Calculated properties

Within r²SCAN, La3Au2Sn4 (C2/m, #12) is found to have an energy above the convex hull of 26 meV atom⁻¹, a cohesive energy per atom of 4.37 eV per atom, a density of states at the Fermi level of 0.62 per eV per atom, an unrenormalized Sommerfeld coefficient γ0 of 13.14 mJ/(mol K²), a mass per unit volume of 8.43 g cm⁻³ and a formation energy with SOC of -0.866 eV per atom.
Within r²SCAN, Sc2Ti4Cu3N3 (C2/c) is found to have an energy above the convex hull of 78 meV atom⁻¹, a cohesive energy per atom of 5.49 eV per atom, a density of states at the Fermi level of 0.65 per eV per atom, an unrenormalized Sommerfeld coefficient γ0 of 18.4 mJ/(mol K²) and a mass per unit volume of 5.50 g cm⁻³.
Within PBEsol+DMFT, Nb2W3Pt (Cmmm, #65) is found to have a linear specific heat coefficient γ of 15.420 mJ/(mol K²).
Ba2IrAgC (P4/mmm, #123) was studied in r²SCAN, where its energy above the convex hull equals 34 meV atom⁻¹, its cohesive energy per atom equals 4.56 eV per atom, its density of states at the Fermi level equals 0.49 per eV per atom, its unrenormalized Sommerfeld coefficient γ0 equals 5.75 mJ/(mol K²), its mass per unit volume equals 7.31 g cm⁻³ and its formation energy with SOC equals -0.223 eV per atom.
Within r2SCAN+DMFT at 600 K with a fixed double counting, YCo3Ni2 (P6/mmm) is found to have a smaller of the magnetic-ion shares of the valence and conduction band edge states in DMFT, taken as 0 when no gap exists or a wide band sets it of 0.00 % and an electronic heat capacity coefficient by DMFT of 46.8 mJ/(mol K²).
Within r²SCAN, NbMn4Ru (F-43m, #216) is found to have an energy above the convex hull of 150 meV atom⁻¹, a cohesive energy per atom of 4.25 eV per atom, a density of states at the Fermi level of 0.93 per eV per atom, an unrenormalized Sommerfeld coefficient γ0 of 13.14 mJ/(mol K²) and a mass per unit volume of 8.57 g cm⁻³.
Ca2Pd6BSb (R-3m, #166) was studied in r²SCAN, where its energy above the convex hull equals 59 meV atom⁻¹, its cohesive energy per atom equals 4.39 eV per atom, its density of states at the Fermi level equals 0.43 per eV per atom, its unrenormalized Sommerfeld coefficient γ0 equals 10.2 mJ/(mol K²), its mass per unit volume equals 7.56 g cm⁻³ and its formation energy with SOC equals -0.638 eV per atom.
CuSnTe2 (P2/m, #10) was studied in r2SCAN+rVV10, where its energy above the convex hull equals 73 meV atom⁻¹, its cohesive energy per atom equals 3.28 eV per atom, its density of states at the Fermi level equals 0.27 per eV per atom, its unrenormalized Sommerfeld coefficient γ0 equals 2.56 mJ/(mol K²), its mass per unit volume equals 6.45 g cm⁻³ and its formation energy with SOC equals -0.116 eV per atom.
Pt2GaSi (P21/m, #11) was studied in r²SCAN, where its energy above the convex hull equals 0.0 meV atom⁻¹, its cohesive energy per atom equals 5.47 eV per atom, its density of states at the Fermi level equals 0.23 per eV per atom, its unrenormalized Sommerfeld coefficient γ0 equals 2.20 mJ/(mol K²), its mass per unit volume equals 13.1 g cm⁻³ and its formation energy with SOC equals -0.729 eV per atom.
FePt5Cu4 (P4/mmm, #123) was studied in r²SCAN, where its energy above the convex hull equals 31 meV atom⁻¹, its cohesive energy per atom equals 5.07 eV per atom, its density of states at the Fermi level equals 0.58 per eV per atom, its unrenormalized Sommerfeld coefficient γ0 equals 13.7 mJ/(mol K²), its mass per unit volume equals 15.74 g cm⁻³ and its formation energy with SOC equals -0.194 eV per atom.
Ce2Pt8P (Amm2, #38) was studied in r²SCAN, where its energy above the convex hull equals 0.0 meV atom⁻¹, its cohesive energy per atom equals 6.15 eV per atom, its density of states at the Fermi level equals 0.68 per eV per atom, its unrenormalized Sommerfeld coefficient γ0 equals 17.6 mJ/(mol K²), its mass per unit volume equals 15.38 g cm⁻³ and its formation energy with SOC equals -0.952 eV per atom.
κ-carbide Co3AlC was studied in r²SCAN, where its energy above the convex hull equals 112 meV atom⁻¹, its cohesive energy per atom equals 5.18 eV per atom, its density of states at the Fermi level equals 0.35 per eV per atom, its unrenormalized Sommerfeld coefficient γ0 equals 4.15 mJ/(mol K²) and its mass per unit volume equals 6.97 g cm⁻³.
Within r2SCAN, harmonic, diniobium nitride (Nb2N) (Pnnm, #58) is found to have a r2SCAN ratio of the top to the bottom of the first phonon gap (1 if gapless) of 1.6, a zero-point energy (r2SCAN) of 57.4 meV atom⁻¹ and a lattice vibrational entropy (r2SCAN, T = 298 K) of 64.2 J/(mol K). Experiment gives Nb2N (phase not stated) a standard entropy of 67 J/(mol K) (298 K).
Mn7Ti(PO4)12 (P1) was studied in r2SCAN+U, where its energy above the convex hull equals 85 meV atom⁻¹, its density of states at the Fermi level equals 0.27 per eV per atom, its unrenormalized Sommerfeld coefficient γ0 equals 42.2 mJ/(mol K²) and its mass per unit volume equals 3.33 g cm⁻³.
V2NiSi2 (Immm) was studied in PBEsol+DMFT, where its linear specific heat coefficient γ equals 7.320 mJ/(mol K²).
Within GGA-PBEsol, CuBS2 (I-42d, #122) is found to have a lowest ω_opt(Γ) (< 0 if imaginary) of 100.0 cm⁻¹, a coefficient of linear expansion at 300 K averaged over the three principal axes of 7.009 ppm/K, a thermodynamic Grüneisen parameter γth at 300 K of 1.150, a heat capacity at 300 K under constant pressure of 78.28 J/(mol K) and a S_298.15 of 81.16 J/(mol K).
Within r²SCAN, MgNiRuSn (F-43m, #216) is found to have an energy above the convex hull of 44 meV atom⁻¹, a cohesive energy per atom of 4.17 eV per atom, a density of states at the Fermi level of 0.47 per eV per atom, an unrenormalized Sommerfeld coefficient γ0 of 4.40 mJ/(mol K²), a mass per unit volume of 8.43 g cm⁻³ and a formation energy with SOC of -0.185 eV per atom.
SrRhGe2Si (I4mm, #107) was studied in r²SCAN, where its energy above the convex hull equals 88 meV atom⁻¹, its cohesive energy per atom equals 4.53 eV per atom, its density of states at the Fermi level equals 0.34 per eV per atom, its unrenormalized Sommerfeld coefficient γ0 equals 4.00 mJ/(mol K²) and its mass per unit volume equals 6.22 g cm⁻³.
MgIn6WO12 (P-1, #2) was studied in r2SCAN+U, where its phonon entropy Sph(50 K) equals 26 J/(mol K), its phonon entropy Sph(100 K) equals 98 J/(mol K), its phonon entropy Sph(200 K) equals 262 J/(mol K), its phonon entropy Sph(298 K) equals 404 J/(mol K), its phonon entropy Sph(600 K) equals 710 J/(mol K) and its phonon entropy Sph(1000 K) equals 954 J/(mol K).
Within PBEsol+DMFT, W4Ni3 (P6/mmm, #191) is found to have a linear specific heat coefficient γ of 23.744 mJ/(mol K²).
Within r²SCAN, MgHf5Rh6 (Immm) is found to have an energy above the convex hull of 41 meV atom⁻¹, a cohesive energy per atom of 6.41 eV per atom, a density of states at the Fermi level of 0.59 per eV per atom, an unrenormalized Sommerfeld coefficient γ0 of 16.7 mJ/(mol K²), a mass per unit volume of 12.55 g cm⁻³ and a formation energy with SOC of -0.899 eV per atom.
cementite-type tricobalt carbide (Co3C) was studied in r²SCAN, where its phonon entropy Sph(50 K) equals 4.0 J/(mol K), its phonon entropy Sph(100 K) equals 21.2 J/(mol K), its phonon entropy Sph(200 K) equals 60.8 J/(mol K), its phonon entropy Sph(298 K) equals 92.4 J/(mol K), its phonon entropy Sph(600 K) equals 156.0 J/(mol K) and its phonon entropy Sph(1000 K) equals 205.6 J/(mol K).
Within r²SCAN, La2Ni2Zn (C2/c, #15) is found to have an energy above the convex hull of 0.0 meV atom⁻¹, a cohesive energy per atom of 4.05 eV per atom, a density of states at the Fermi level of 0.66 per eV per atom, an unrenormalized Sommerfeld coefficient γ0 of 7.75 mJ/(mol K²) and a mass per unit volume of 7.52 g cm⁻³.
ZrCrSi (I4/mmm, #139) was studied in r²SCAN, where its energy above the convex hull equals 15 meV atom⁻¹, its cohesive energy per atom equals 5.26 eV per atom, its density of states at the Fermi level equals 0.44 per eV per atom, its unrenormalized Sommerfeld coefficient γ0 equals 3.12 mJ/(mol K²) and its mass per unit volume equals 5.73 g cm⁻³.